Computed values

formula; space group; method; vL (polycrystal) [km s⁻¹]; S-wave velocity of the polycrystalline material [km s⁻¹]; elastic Debye temperature θD [K]
Rb6Cs2TeSe3; Fmm2; N12; 2.437; 1.296; 119.3